Computed values

| crystal | symmetry | method | E_f [eV/atom] |
|---|---|---|---|
| HfCu4Au | F-43m | OFR2 | -0.28 |
| CdZn2BeSe4 | P-42m | r2SCAN | -0.81 |